## WMo3Se8 [P-6m2]
rev-vdW-DF2 results
D<sub>calc</sub>: 7.44 g/cm³
formation energy with respect to competing phases: 0 meV/atom

## In<sub>12</sub>Ga<sub>6</sub>Ge [R-3, No. 148]
r2SCAN results
zz component of the Ga electric-field-gradient tensor in its principal axis system: -3.49 ×10²¹ V/m²
EFG asymmetry parameter η at the Ga site: 0.78
modulus of the gallium nuclear quadrupole coupling e²Qq/h: 14.4 MHz
highest zero-field quadrupole resonance frequency of the Ga nuclei: 7.90 MHz
zz component of the Ge electric-field-gradient tensor in its principal axis system: 5.94 ×10²¹ V/m²
EFG asymmetry parameter η at the Ge site: 0.00

## rubidium hexafluorozirconate (Rb<sub>2</sub>ZrF<sub>6</sub>) [Cmcm, No. 63]
r2SCAN results
m<sub>e</sub>* (DOS): 20 m0
effective density of states for electrons at room temperature: 2.3e+21 cm^-3
CB1–CB2 separation: 0.00 eV
hole effective mass: 21 m0
effective hole mass for density of states calculations: 18 m0
effective density of states at the valence band edge at room temperature: 1.9e+21 cm^-3

## calcium magnesium pyrophosphate (CaMgP<sub>2</sub>O<sub>7</sub>) [P-1, No. 2], free holes
r2SCAN + spin-orbit coupling results
remark: The holes are so heavy that they may hop rather than move in bands, which the calculation assumes
900 K Seebeck coefficient when doped to 1e+18 carriers per cubic centimeter: 791 μV/K
900 K Seebeck coefficient when doped to 1e+19 carriers per cubic centimeter: 593 μV/K
900 K Seebeck coefficient when doped to 1e+20 carriers per cubic centimeter: 394 μV/K
900 K Seebeck coefficient when doped to 1e+21 carriers per cubic centimeter: 190 μV/K

## Ca<sub>2</sub>TaWO<sub>6</sub> [R3, No. 146]
r2SCAN+U shifted to the HSE06 gap results
calculated absorption threshold measured from the band-gap energy: 0.25 eV
optical absorption edge at 10 μm⁻¹ (direct transitions only): 2.42 eV
α<sub>dir</sub>(589 nm): 0.42 per μm
ideal solar cell efficiency for a 0.5 μm thick absorber with direct absorption only: 16.3 %

## Mg<sub>2</sub>Pd<sub>2</sub>Al [C2/c, No. 15]
r2SCAN results
mean Bader atomic volume of magnesium: 6.6 Å^3
mean Bader atomic volume of palladium: 30.8 Å^3
mean Bader atomic volume of aluminum: 12.4 Å^3

## Pt in place of Ti at the interface of TiSi(101) on Si(001), 1.69×10¹⁴ per cm²
r2SCAN results
remark: another sort of site lies lower; a lone dopant may differ; an idealized interface; this method failed its lab check
E<sub>seg</sub> (relative to bulk TiSi): -0.12 eV
Δφ<sub>Bn</sub>, doped minus clean interface: 0.00 eV

## ordered InBr<sub>0.5</sub>Cl<sub>0.5</sub> [Pmmn, No. 59], (2+2) SL
PBEsol results
remark: doubtful
mean high-frequency relative permittivity: 6.832
zero-frequency electronic refractive index (directional average): 2.614

## LiSrPdAs<sub>2</sub> [I-4m2, No. 119]
r2SCAN results
volume: 19.7 Å^3/atom

## Ba<sub>2</sub>Au<sub>2</sub>Zn<sub>15</sub> [R-3m, No. 166]
r2SCAN results
bulk resistivity times mean free path along the axis where the product is largest: 19.9 ×10⁻¹⁶ Ω m²

## KEuP4O12 [P21/c]
r2SCAN results
E<sub>form</sub>: -2.56 eV per atom

## VCu [Pmma, No. 51]
HSE06 results
calculated energy band gap: 0.00 eV

## a-Ga<sub>24</sub>Sb<sub>40</sub>Te<sub>26</sub>Se<sub>10</sub> (at.%)
r2SCAN+rVV10 results
remark: a learned potential made the glass
material density: 5.627 g/cm³
Young's modulus: 32.433 GPa
average coordination number: 3.173
average nearest-neighbor bond length: 2.727 Å
per-atom formation energy: -0.140 eV per atom

## A15 trimolybdenum silicide [Pm-3n, No. 223], substitutional Au on the Si site, 1 out of 8
r2SCAN results
density of electronic states g(E) within roughly 0.4 eV on either side of the Fermi level: 0.471 states/eV per atom

## BaCaGa2Si2 [P63/mmc]
r2SCAN results
incompressibility: 57 GPa

## La<sub>4</sub>BiTe<sub>7</sub> (001) [P-42m, No. 111]
r2SCAN+rVV10 results
work function: 4.67 eV